Calculated properties

With N12, we obtain for CaF2-type PtGa2 a unit cell volume (Z = 4) of 207.1 Å³ and a volume per atom of 17.26 Å³. Calculations on CaB2C2 (space group I4/mcm) with SevenNet-0 (machine-learned potential) yield a unit cell volume (Z = 4) of 214.0 Å³.